Simulation summary

Compound, Space group, System, Theory, Remark, Surface energy [J/m²]
Zr8C2N3(001) slab, C2/m, -, DFT (r2SCAN), -, 2.21
ScFeGe(100) slab, I4/mmm, 7.8 Å thick layer, hybrid DFT (HSE06), doubtful: it includes the strain energy of another functional's geometry, 1.64
Ba3TeO6, P21/c, (010) surface, DFT (r2SCAN), -, 0.88
gamma-TiAl(110) slab, -, -, r2SCAN+rVV10, -, 1.98